Simulation summary

Compound & Symmetry & Method & Bader partial charge averaged over C sites [e] & Bader partial charge averaged over H sites [e] & Bader partial charge averaged over N sites [e] & Bader partial charge averaged over S sites [e] \\
\hline
C14H8N4S2 & P21/c, monoclinic & r2SCAN+rVV10 & 0.28 & 0.09 & -1.30 & 0.27 \\